DFT results

Formula, Symmetry, Theory, G0W0-corrected r2SCAN minimum direct band gap [eV], "ΔEg (direct minus fundamental, G0W0 from r²SCAN) [eV]"
NaInSe₂, "R3̄m, no. 166", G0W0@r2SCAN, 2.54, 0.27